{"formula": "PuSF", "sg": "#129", "xc": "DFT (r2SCAN)", "absolute value of the spin moment μS at the Pu site (SOC included) [μ_B]": 4.42, "net spin moment with SOC [μB per formula unit]": 4.87}
{"formula": "RbAgNpCl₆", "sg": "#163", "xc": "r2SCAN+rVV10", "absolute value of the spin moment μS at the Np site (SOC included) [μ_B]": 2.72, "net spin moment with SOC [μB per formula unit]": 2.87}
{"formula": "osmium pentafluoride", "sg": "#14", "xc": "r2SCAN+rVV10", "absolute value of the spin moment μS at the Os site (SOC included) [μ_B]": 1.23}
{"formula": "Ta₂WSe₂S₄", "sg": "#156", "xc": "r2SCAN+rVV10", "absolute value of the spin moment μS at the Ta site (SOC included) [μ_B]": 0.27, "net spin moment with SOC [μB per formula unit]": 1.21}
{"formula": "Sr₄PaNp₃N₈", "sg": "#166", "xc": "DFT (r2SCAN)", "absolute value of the spin moment μS at the Np site (SOC included) [μ_B]": 2.67, "absolute value of the spin moment μS at the N site (SOC included) [μ_B]": 0.10, "net spin moment with SOC [μB per formula unit]": 9.54}
{"formula": "K4NpO2(SO4)2Cl", "sg": "P2/c", "xc": "r2SCAN+U", "absolute value of the spin moment μS at the Np site (SOC included) [μ_B]": 1.47, "net spin moment with SOC [μB per formula unit]": 1.90}
{"formula": "Cs₃NpF₇", "sg": "#8", "xc": "DFT (r2SCAN)", "absolute value of the spin moment μS at the Np site (SOC included) [μ_B]": 2.47}
{"formula": "MnIrZn₂", "sg": "#123", "xc": "DFT (r2SCAN)", "absolute value of the spin moment μS at the Mn site (SOC included) [μ_B]": 3.78}
{"formula": "LiBiNiF₆", "sg": "#102", "xc": "r2SCAN+U", "absolute value of the spin moment μS at the Ni site (SOC included) [μ_B]": 1.75}
{"formula": "Hg₃ReF₆", "sg": "#12", "xc": "r2SCAN+rVV10", "absolute value of the spin moment μS at the Re site (SOC included) [μ_B]": 0.87, "net spin moment with SOC [μB per formula unit]": 1.92}
{"formula": "Ca₆IrSb₂", "sg": "#189", "xc": "r2SCAN+rVV10", "absolute value of the spin moment μS at the Ir site (SOC included) [μ_B]": 0.25}
{"formula": "NiTeSe₂", "sg": "#166", "xc": "DFT (r2SCAN)", "absolute value of the spin moment μS at the Ni site (SOC included) [μ_B]": 0.69}
{"formula": "AgTi₄Te₈", "sg": "#216", "xc": "r2SCAN+rVV10", "absolute value of the spin moment μS at the Ti site (SOC included) [μ_B]": 0.34}
{"formula": "Sc₂Co₂Sn", "sg": "#15", "xc": "DFT (r2SCAN)", "absolute value of the spin moment μS at the Co site (SOC included) [μ_B]": 1.23}
{"formula": "Sr2CoIr2", "sg": "Immm", "xc": "DFT (r2SCAN)", "absolute value of the spin moment μS at the Co site (SOC included) [μ_B]": 1.95}
{"formula": "Na₃Pu₃SnS₈", "sg": "#166", "xc": "DFT (r2SCAN)", "absolute value of the spin moment μS at the Pu site (SOC included) [μ_B]": 4.51, "net spin moment with SOC [μB per formula unit]": 14.42}